LiNiN in No. 26 by r²SCAN → atomic volume 13 A^3/atom
CaMgSiO$_4$ olivine by a learned potential, quasi-harmonic to first order, on a structure that the potential relaxed and DFT didn't → thermal expansion coefficient along the c axis at room temperature from a machine-learned potential 10.8 ppm/K; vs observed: linear thermal expansion coefficient = 10.8 10⁻⁶/K (monticellite)
CuFe$_2$O$_4$ in No. 15 by r²SCAN → largest atomic magnetic moment 3.77 μB, magnetization 0.16 T, ferromagnetic stabilization energy relative to the lowest competing magnetic order -214 meV per magnetic atom; vs observed: CuFe2O4 (I41/amd): saturation magnetisation = 0.17 T (298 K, slow-cooled)
Ge$_3$Si$_3$N$_8$ in No. 166, point defect Ge$_\text{Si}^{0}$, 28-atom host supercell by PBE → calculated max. energy gap near E$_F$ 2.532 eV, calculated electronic gap between occupied and empty levels 2.532 eV
In$_2$AlI$_7$ in No. 1 by HSE06 → calculated energy band gap 3.1 eV
Ra2PbBi2 in Immm by r2SCAN+rVV10 → D$_{calc}$ 8.76 g/cm³, E$_{coh}$ per atom 3.10 eV/atom, D(E$_F$) 0.412 per eV per atom
GaNbTe in I4/mmm by r²SCAN → elastic shear modulus 31 GPa, Young's modulus E 75 GPa
ZnSiN$_2$ in No. 156, point defect V$_\text{Zn}^{0}$, 36 atoms per supercell, pure elements as reference by PBE → E$_{form}$ 3.1 eV
CsYS$_2$ in No. 166 by r²SCAN → E$_f$ -2.1 eV/atom
hexagonal InGaO$_3$ in No. 194, under uniaxial strain of +1.6% in the [0001] direction by PBEsol → strain energy E$_s$ 1.569 meV per atom, longitudinal stress in uniaxial tension (+) or compression (−) 3.147 GPa
Pb$_3$Lu$_2$Te$_2$O$_{12}$ in No. 1 by PBE → calculated direct gap E$_g$^dir 2.78 eV
NaLi$_2$AuS$_2$ in No. 72 by HSE06 → E$_f$ -1.1 eV/atom
H2OF3 in P2 by r2SCAN+rVV10 → net magnetization 0.0 Bohr magnetons per atom
Gd3Al2 in P42/mnm by r²SCAN → E$_f$ -0.4 eV/atom
alpha-PbO in No. 129 by r2SCAN+rVV10 → E$_f$ -1.3 eV/atom; vs observed: formation enthalpy = -1.135 eV/atom (red tetragonal)
BaSrTi$_2$O$_6$ in No. 6, at a pressure of 3 GPa by vdW-DF-C09 (remark: doubtful) → conduction-band effective mass 0.56 m_e
RuCuAl$_2$ in No. 123 by r²SCAN → second-order elastic constant C$_{13}$ 121.6 GPa, second-order elastic constant C$_{33}$ 263.8 GPa, second-order elastic constant C$_{44}$ 113.6 GPa, directionally averaged bare plasma frequency 5.751 eV, ab-plane unscreened plasma frequency 6.071 eV, free-carrier plasma energy in the c direction 5.050 eV
Ba$_2$PdH$_4$ in No. 139 by r²SCAN → atomic volume 18 A^3/atom
tetragonal SrC$_2$ in No. 139 by PBE0@PBE → calculated min. direct gap 4.514 eV
CsMn2AsS in Cmcm by r2SCAN+rVV10 → net magnetization 0.0 Bohr magnetons per atom
CaTi$_3$O$_5$ in No. 63 by r²SCAN → E$_f$ -3.1 eV/atom
Cs$_3$Tl$_5$ in No. 160 by r2SCAN+rVV10 → D$_{calc}$ 7.37 g/cm³, E$_{compound}$ − E$_{competing}$ phases 88 meV per atom, E$_{coh}$ per atom 1.88 eV/atom, D(E$_F$) 0.48 per eV per atom
LiAg in P-6m2 by r²SCAN → electrical resistivity at 300 K 6 μΩ·cm
SrSnP(100) slab in No. 129, thickness t = 6.5 Å by PBEsol → surface energy 0.7 J m-2